DFT results

| Crystal | Symmetry | Theory | Remark | Result |
|---|---|---|---|---|
| orthorhombic MgCdZn$_2$O$_4$ | Pmm2, No. 25 | DFT-PBEsol | - | cell volume V 102.5 Å³; number of formula units Z 1; volume per atom 12.81 Å³ |
| hexagonal CdCaAsCl | P-6m2, No. 187 | PET-OMat-S+D3(BJ) (machine-learned potential) | - | unit cell volume 112.8 Å³; number of formula units Z 1 |
| orthorhombic MnPt$_3$O$_6$ | Cmmm, No. 65 | MACE-MPA-0 (machine-learned potential) | not the ground state | unit cell volume 236.1 Å³; number of formula units Z 2 |
| CoNiCu | P3m1 | EAM (force field) | - | unit cell volume 33.78 Å³; number of atoms in the cell 3 |